DFT results

* C2/c SrAl₄O₇(110)/Fd3̄m Ge(111) heterostructure: r2SCAN+rVV10 with HSE06 band edges band offset VBM(SrAl₄O₇) − VBM(Ge) -4.39 eV, band offset CBM(SrAl₄O₇) − CBM(Ge) 0.532 eV
* monoclinic Al₃Ga₂Sc (space group No. 15): DFT-r2SCAN bare Drude plasma energy 5.75 eV, minimum unscreened plasma energy over polarizations 5.18 eV, lowest bulk plasmon energy 14.95 eV, −ε_1/ε_2 at 633 nm 0.35, percentage of solar radiation absorbed by an opaque slab 28 %, T_vis of a 10 nm film 11 %
* monoclinic KSeBr₃ (space group No. 11): r2SCAN+rVV10 shifted to the HSE06 gap static refractive index n(0) 2.34, electronic contribution to the dielectric constant 5.48, n(589 nm) 2.61, double refraction at long wavelengths 0.694, refractive-index anisotropy at 589 nm 0.949, constringence 5.5
* tetragonal PuCl₄F (space group No. 87): r2SCAN+rVV10 stiffness coefficient c11 14.2 GPa, stiffness coefficient c12 6.8 GPa, stiffness coefficient c13 8.4 GPa, stiffness coefficient c33 128 GPa, stiffness coefficient c44 9.9 GPa, stiffness coefficient c66 8.7 GPa
* In3Al4P4As3 (space group R3m): DFT-HSE06 computed minimum direct band gap 1.596 eV
* tetragonal Au₂PdMg (space group No. 123): PBEsol + spin-orbit coupling phonon energy at which the cumulative resistivity at 77 K reaches 50% of its total 10 meV
* monoclinic Bi₃ScSe₄Te₂ (space group No. 8): PET-OMat-S+D3(BJ) (machine-learned potential) G_Hill 19.36 GPa, Young's modulus (Voigt–Reuss–Hill average) 49.23 GPa, Poisson's ratio from the Hill-averaged bulk and shear moduli 0.272
* Ca5N2Se2 (space group C2/m), at 300 K: DFT-r2SCAN median free path ℓ of the phonons that carry heat 25 nm, median group velocity v_g of the heat carriers 3.4 km s⁻¹, median lifetime of heat-carrying phonons 5.9 ps